| Formula | Space group | Functional | Volume of the unit cell (Z = 16) [Å³] |
|---|---|---|---|
| Ba2SbI | Fd-3m | r²SCAN+rVV10 | 2894 |